r2SCAN+U gives ZnCo₂SbO₆ (P1, No. 1) a mean on-site interatomic force constant (IFC) for Zn of 128 N/m, a mean on-site interatomic force constant (IFC) for Co of 251 N/m, a mean on-site interatomic force constant (IFC) for Sb of 543 N/m and a mean on-site interatomic force constant (IFC) for O of 209 N/m. DFT (r2SCAN) predicts that UCo₅ (R3̄m, No. 166) has a partial DOS of U 6d states at EF per eV and U atom of 0.33, a partial DOS of U 5f states at EF per eV and U atom of 0.79 and a partial DOS of Co 3d states at EF per eV and Co atom of 0.70. DFT (r2SCAN) predicts that Sc₃ZrTi₂N₆ (C2/m, No. 12) has a principal EFG component Vzz at the Zr site of 0.46 ×10²¹ V/m², an EFG asymmetry parameter η at the Zr site of 0.24, a magnitude of CQ(Zr) of 1.98 MHz, a highest NQR transition frequency for Zr of 0.587 MHz, a principal EFG component Vzz at the Ti site of -0.58 ×10²¹ V/m² and an EFG asymmetry parameter η at the Ti site of 0.19. MACE-MPA-0 (machine-learned potential) predicts that LuNi₄Au (F4̄3m, No. 216) has an E_f of -0.4 eV per atom. DFT (r2SCAN) predicts that CePt₂Zn (P6₃/mmc, No. 194) has a magnetic moment per atom of 0.0 μ_B/atom. DFT (r2SCAN) gives TaNbPt₁₄ (P4/mmm, No. 123) a CIE 1976 lightness of 86, an a* value of 0.00, a CIELAB b* of 4 and a CIELAB chroma C* of 4. r2SCAN+rVV10 gives Im-3m Li(110) on Cmc21 Si2N2O(110) a minimum atom–atom distance between film and substrate of 1.92 angstrom and an interface dipole potential of -0.326 eV. In the lab, NaBr (Fm-3m) shows a band gap of 7.5 eV (rock-salt, approximate). HSEsol predicts that rock-salt sodium bromide (Fm3̄m, No. 225) has a calculated E_gap of 5.3 eV. r2SCAN+rVV10 gives Y2BiAs (P63/mmc) a plasma energy ħω_p of 2.26 eV, a Fermi-surface rms average of vF of 5.71 ×10⁵ m/s, a ρ·λ of 57.0 ×10⁻¹⁶ Ω m², a min. plasma freq. of 1.62 eV, a maximum plasma frequency of 2.51 eV and a product of resistivity and electron mean free path along the most favourable axis of 47.5 ×10⁻¹⁶ Ω m². DFT (r2SCAN) predicts that Sc₂HfSe₄ (C2/m, No. 12) has an occupation n_3d per Sc atom of 1.8, an occupation n_5d per Hf atom of 2.9, an occupation n_4p per Se atom of 4.7 and a DOS-weighted average of E − EF over occupied Se 4p states of -4.31 eV. DFT (r2SCAN) predicts that MgCoCrS₄ (Imma, No. 74) has a magnetic moment per atom of 0.0 μ_B/atom. TASK gives Sn₃Cl₂Br₄ (P3̄m1, No. 164) a strong optical absorption onset E_onset at 10 μm⁻¹ of 4.211 eV, a reflectivity at 589 nm of 13.84 %, a n at 589 nm of 2.185, a k at 589 nm of 0.000, a n at 193 nm of 2.040 and a k at 193 nm of 1.565. PET-OMat-S (machine-learned potential) predicts that MgCu₂GeSe₄ (I4̄2m, No. 121) has a lowest zone-centre optic mode frequency (negative when imaginary) of 58.06 cm-1. Measurements on ZnGeN2 (Pna21) find a band gap of 3.3 eV (orthorhombic). DFT (r2SCAN) gives orthorhombic zinc germanium dinitride (Pna2₁, No. 33) a calculated smallest direct gap of 2.30 eV. DFT (LDA) predicts that the Bi₃AsSe₃(010) surface (P2₁/m, No. 11) (10.5 Å slab) has a calculated E_gap of 0.3 eV. r2SCAN+rVV10 gives Hg₃AsSe₄I (P6₃mc, No. 186) an energy offset between the first and second valence bands of 0.00 eV.